First-principles data

film of Ir$_{2}$Si(100) on orthorhombic BaTiO$_{3}$(100) / r2SCAN+rVV10 (remark: this method failed a lab check: work of separation) / ideal work of separation (W$_{sep}$) 2.14 J/m^2
film of ZnGeAs$_{2}$(110) on CdTe(110) / r2SCAN+rVV10 / ideal work of separation (W$_{sep}$) 0.496 J/m^2 / shortest interfacial contact distance 2.57 Å / dipole potential step across the interface 0.206 eV
film of Ti$_{3}$B$_{4}$(001) on InTe(100) / r2SCAN+rVV10 / ideal work of separation (W$_{sep}$) 2.18 J/m^2 / shortest interfacial contact distance 2.88 Å / contact potential difference -0.45 eV
film of RbTbSe$_{2}$(0001) on Bi$_{2}$GeTe$_{4}$(0001) / r2SCAN+rVV10 / ideal work of separation (W$_{sep}$) 0.24 J/m^2 / shortest interfacial contact distance 3.83 Å
Mo(110) coating on Ti-terminated Ti$_{2}$SnC(0001) / r2SCAN+rVV10 / separation work 4.78 J/m^2 / W$_{adh}$ (upper limit 2 × metal surface energy) 4.78 J/m^2 / contact angle (CA) 65 degrees / equilibrium interface separation d$_{eq}$ 2.39 Å
film of BaF$_{2}$(110) on Lu$_{2}$O$_{3}$(110) / r2SCAN+rVV10 / ideal work of separation (W$_{sep}$) 1.03 J/m^2 / shortest interfacial contact distance 2.17 Å / dipole potential step across the interface -0.900 eV
film of SrPd$_{5}$(0001) on Ir$_{2}$P(100) / r2SCAN+rVV10 / ideal work of separation (W$_{sep}$) 4.05 J/m^2 / shortest interfacial contact distance 2.63 Å / contact potential difference -0.216 eV
film of As$_{2}$Te$_{3}$(100) on FeP$_{2}$(010) / r2SCAN+rVV10 / ideal work of separation (W$_{sep}$) 0.587 J/m^2 / shortest interfacial contact distance 2.63 Å / dipole potential step across the interface -0.607 eV
Cmcm Sr2Ta2O7(010) on P42/mnm SnO2(100) / r2SCAN+rVV10 / ideal work of separation (W$_{sep}$) 0.520 J/m^2 / shortest interfacial contact distance 2.53 Å / dipole potential step across the interface -0.517 eV
Fm-3m YSe(100) on Fd-3m HfMo2(100) / r2SCAN+rVV10 / ideal work of separation (W$_{sep}$) 2.18 J/m^2 / shortest interfacial contact distance 2.53 Å / contact potential difference -1.18 eV
P4/mmm CoPt(100) on Cmc21 Y3GaO6(110) / r2SCAN+rVV10 (remark: this method failed a lab check: work of separation) / ideal work of separation (W$_{sep}$) 1.74 J/m^2
I-43m Li3NbO4(100) on Pmmm KAuO2(010) / r2SCAN+rVV10 / ideal work of separation (W$_{sep}$) 0.30 J/m^2 / shortest interfacial contact distance 2.76 Å / dipole potential step across the interface 0.56 eV
R-3 MgPdF6(0001) on Fd-3m Si(111) / r2SCAN+rVV10 / ideal work of separation (W$_{sep}$) 4.52 J/m^2 / shortest interfacial contact distance 1.58 Å / dipole potential step across the interface 3.54 eV
film of Al(111) on hexagonal ZnS(0001)A [4H polytype] / r2SCAN+rVV10 (remark: this method failed a lab check: work of separation) / ideal work of separation (W$_{sep}$) 1.04 J/m^2
film of ZnGa$_{2}$O$_{4}$(110) on SrBiO$_{3}$(010) / r2SCAN+rVV10 / ideal work of separation (W$_{sep}$) 2.15 J/m^2 / shortest interfacial contact distance 1.87 Å / dipole potential step across the interface 2.08 eV
film of ZnSe(110) on Gd$_{3}$BiO$_{3}$(100) / r2SCAN+rVV10 / ideal work of separation (W$_{sep}$) 1.11 J/m^2 / shortest interfacial contact distance 2.00 Å / dipole potential step across the interface 1.21 eV
film of AlAs(110) on CaI$_{2}$(0001) / r2SCAN+rVV10 / ideal work of separation (W$_{sep}$) 0.183 J/m^2 / shortest interfacial contact distance 3.90 Å / dipole potential step across the interface 0.216 eV
film of ZnSnSb$_{2}$(101) on AgAlTe$_{2}$(101), coincidence cell 2 / r2SCAN+rVV10 / ideal work of adhesion 0.69 J/m^2 / shortest interfacial contact distance 2.55 Å
film of cubic ZnS(110) on Ba$_{3}$W$_{2}$O$_{9}$(11$\bar{2}$3) / r2SCAN+rVV10 / ideal work of separation (W$_{sep}$) 0.545 J/m^2 / shortest interfacial contact distance 1.96 Å / dipole potential step across the interface 1.56 eV
film of TlInS$_{2}$(0001) on AlInN$_{2}$(110) [wurtzite (10-10)] / r2SCAN+rVV10 / ideal work of separation (W$_{sep}$) 0.480 J/m^2 / shortest interfacial contact distance 2.66 Å / dipole potential step across the interface -0.401 eV
film of ε-GaSe(0001) on In$_{2}$Se$_{3}$(10$\bar{1}$0) / r2SCAN+rVV10 / ideal work of separation (W$_{sep}$) 0.195 J/m^2 / shortest interfacial contact distance 3.58 Å / dipole potential step across the interface -0.164 eV
film of Si$_{2}$N$_{2}$O(110) on rhombohedral LaAlO$_{3}$(0001) / r2SCAN+rVV10 / ideal work of separation (W$_{sep}$) 2.12 J/m^2 / shortest interfacial contact distance 1.68 Å / dipole potential step across the interface 2.80 eV
film of TeO$_{2}$(101) on KPrTe$_{2}$(10$\bar{1}$4) / r2SCAN+rVV10 / ideal work of separation (W$_{sep}$) 0.685 J/m^2 / shortest interfacial contact distance 2.34 Å / dipole potential step across the interface -0.0392 eV
I-42d ZnSnSb2(101) on I-42d CuGaS2(101) / r2SCAN+rVV10 / ideal work of separation (W$_{sep}$) 0.794 J/m^2 / shortest interfacial contact distance 2.36 Å / dipole potential step across the interface -0.126 eV